DFT results

1. Al2Te3 [R-3]: r²SCAN conventional cell volume (hexagonal axes) 825.7 Å³, number of formula units Z 6, volume per atom 27.52 Å³
2. stannite Cu2HgGeS4 [I-42m]: DFT-LDA conventional cell volume 303.1 Å³, number of formula units Z 2, volume per atom 18.95 Å³
3. ordered TaCoGe$_{0.5}$Si$_{0.5}$ [#11]: r²SCAN conventional cell volume 160.8 Å³, number of atoms in the cell 12, volume per atom 13.40 Å³
4. ordered LiIn$_{0.5}$Ga$_{0.5}$S$_2$ [#82]: r2SCAN+D3(BJ)-ATM conventional cell volume (16 atoms) 336.7 Å³